DFT results

r2SCAN run on Rb5Li6B11O22 (C2) finished: convex hull distance ΔE_hull = 2 meV atom⁻¹, atomization energy per atom = 5.77 eV atom⁻¹, mass density = 2.87 g/cm3
r2SCAN run on Ba2ZrGeO6 (Fm-3m, no. 225) finished: convex hull distance ΔE_hull = 32 meV atom⁻¹, atomization energy per atom = 6.09 eV atom⁻¹, mass density = 6.71 g/cm3
r2SCAN run on Na9GdGe4S12 (C2, no. 5) finished: convex hull distance ΔE_hull = 0.0 meV atom⁻¹, atomization energy per atom = 3.70 eV atom⁻¹, mass density = 2.97 g/cm3
r2SCAN+U run on Hg2Mn3O8 (C2/m, no. 12) finished: convex hull distance ΔE_hull = 0.0 meV atom⁻¹, mass density = 7.57 g/cm3, formation energy with SOC = -1.419 eV atom⁻¹
r2SCAN+rVV10 run on C17H8AgF3N2O3S (P-1, no. 2) finished: convex hull distance ΔE_hull = 387 meV atom⁻¹, atomization energy per atom = 5.26 eV atom⁻¹, mass density = 1.98 g/cm3
r2SCAN+rVV10 run on Cs2PtAs2S6 (P-3) finished: convex hull distance ΔE_hull = 17 meV atom⁻¹, atomization energy per atom = 3.63 eV atom⁻¹, mass density = 4.61 g/cm3, formation energy with SOC = -0.703 eV atom⁻¹
r2SCAN+rVV10 run on TeSe2 (P-3m1, no. 164) finished: convex hull distance ΔE_hull = 12 meV atom⁻¹, atomization energy per atom = 2.64 eV atom⁻¹, mass density = 5.76 g/cm3, formation energy with SOC = 0.009 eV atom⁻¹
r2SCAN+rVV10 run on C10H8CdN2O2S2 (P21/c, no. 14) finished: convex hull distance ΔE_hull = 353 meV atom⁻¹, atomization energy per atom = 4.81 eV atom⁻¹, mass density = 2.17 g/cm3